Simulation summary

Calculations on GeSi13 in R3m with MACE-MPA-0 (machine-learned potential) yield a unit-cell volume (hexagonal axes) of 865.8 Å³ and a number of formula units Z of 3. With PET-MAD-S 1.6 (machine-learned potential), we obtain for Pd2S in P6_3/mmc, no. 194 a unit-cell volume of 95.48 Å³ and a number of atoms in the cell of 6.